DFT results

Task: estimate the r2SCAN meta-GGA result for UNb3 [R-3m].
Answer: unit cell volume (hexagonal axes) 3132 Å³ and number of formula units Z 42